V7Pt (I4/mmm) by MACE-MPA-0 (machine-learned potential) => formation energy from the elements -0.21 eV atom⁻¹
Ba3MnGe2O8 (P-3m1), neutral vacancy on the Ba sublattice (V_Ba) (23-fold site), 28 atoms per supercell by r²SCAN (remark: doubtful: the cell's symmetry or starting geometry may have kept it from a lower structure) => maximum atomic displacement in the host lattice 0.329 angstrom